crystal	symmetry	functional	remark	ΔHf [eV per atom]
Pt4Hf	I4/m	MS0	doubtful: it includes the strain energy of another functional's geometry	-0.8
AgSO3F (silver fluorosulfonate)	P21	r2SCAN	-	-1.3
TaNb2Ni2Al7	Cm	r2SCAN	-	-0.3
ZnMg5	Cm	r2SCAN	-	0.0